## tetragonal O4Sn2Ti [P42/mbc], Sn self-interstitial (Sn(i))
r²SCAN with HSE06 band edges results
remark: further charges may be stable
ZPL (e⁻ capture at q = +4): 1.06 eV
reorganization energy for electron capture by the q = +4 defect: 0.50 eV
mean phonon energy ħω for electron capture at q = +4: 46 meV
Huang–Rhys factor S (lower bound, electron capture, q = +4): 10.8
classical barrier height E_b for radiationless electron capture at defect charge +4: 0.16 eV
emission peak energy for radiative electron capture in charge state +4: 0.56 eV

## ScGeSbO6 [P42nm], Ge vacancy
r²SCAN with HSE06 band edges results
ZPL (e⁻ capture at q = -3): 1.81 eV
reorganization energy for electron capture by the q = -3 defect: 1.05 eV
mean phonon energy ħω for electron capture at q = -3: 67 meV
Huang–Rhys factor S (lower bound, electron capture, q = -3): 15.7
classical barrier height E_b for radiationless electron capture at defect charge -3: 0.14 eV
emission peak energy for radiative electron capture in charge state -3: 0.76 eV